DFT results

PbAcO$_2$Cl (I4mm) by r²SCAN+rVV10 → volume 21 Å³/atom
amorphous Sb34Se37S29 by r²SCAN+rVV10 (remark: a learned potential made the glass) → harmonic heat capacity (100 K) 0.217 J/(g K), harmonic heat capacity (150 K) 0.258 J/(g K), harmonic heat capacity (200 K) 0.278 J/(g K), harmonic heat capacity (250 K) 0.289 J/(g K), harmonic heat capacity (300 K) 0.295 J/(g K), harmonic heat capacity (400 K) 0.302 J/(g K)
NbZn (Fd-3m), (100) surface by r2SCAN → surface energy 1.9 J/m2
A-La$_2$O$_3$, defect pair of a N dopant on an O site and a Ge dopant on a La site by PBE0 (remark: Ge_La–N_O(+6) may not be converged; the host may rearrange around N_O(+5); N_O(+5) may not be converged) → binding energy (positive if they attract) (Ge_La(+1) + N_O(+5) → Ge_La–N_O(+6)) 0.85 eV
thallium beryllium fluoride Tl$_2$BeF$_4$ (Pnma) by r2SCAN → energy above hull 0.0 meV/atom, cohesive energy 4.28 eV/atom, density 7.16 g/cm³, formation energy with spin-orbit coupling -2.582 eV/atom
strontium indium arsenide Sr$_3$In$_2$As$_4$ (Pnnm), at 600 K by r²SCAN+rVV10 → median speed (heat carriers along the worst direction) 1.4 km/s, median lifetime (heat carriers along the worst direction) 6.1 ps
iron aluminum silicide FeAl$_3$Si$_2$ (Pbcn), (110) slab, no spin by r2SCAN → surface energy 1.3 J/m2
barium strontium platinum germanide BaSrPtGe (R3m), (11$\bar{2}$0) slab, 6.6 Å film by r2SCAN → mean distance to the nearest neighbour 2.809 Å, distance between the film's outermost nuclei 5.054 Å, shortest distance between two atoms 2.455 Å
Sc$_2$O$_2$ClBr, Se dopant on a Br site in a sheet, 1 in 4 by PBEsol → calculated widest gap near the Fermi level 2.236 eV, calculated gap between filled and empty levels 0.000 eV
P6/mmm YGa2(0001) on Fm-3m PbS(111) by r²SCAN+rVV10 → shortest distance across 2.62 Å
Sr2AgIrO6 (P-1) by r2SCAN → elastic constant (C11) 127 GPa, elastic constant (C12) 80.8 GPa, elastic constant (C13) 91.8 GPa, elastic constant (C22) 162 GPa, elastic constant (C23) 81.6 GPa, elastic constant (C33) 167 GPa
LiMn$_2$(PO$_4$)$_2$ (P2$_1$) by r²SCAN+U → energy above hull 15 meV/atom, density 3.49 g/cm³